Simulation summary

Q: What does r2SCAN+rVV10 with HSE06 band edges give for indium replacing cadmium in ordered Mg0.5Cd0.5Te [I-42d, No. 122] (under the most favorable growth conditions for the defect)?
A: The formation energy (charge +1, Fermi level at VBM) is -1.04 eV and the formation energy (charge -1, Fermi level at VBM) is 3.04 eV.

Task: estimate the DFT (r2SCAN) result for Ag7Au5 [C2/m, No. 12].
Answer: ħω_p 7.55 eV, Fermi velocity v_F (rms) 12.2 ×10⁵ m/s, bulk resistivity × electron mean free path 10.8 ×10⁻¹⁶ Ω m², minimum plasma frequency 7.21 eV, maximum plasma frequency 7.83 eV and best-axis ρλ 10.1 ×10⁻¹⁶ Ω m²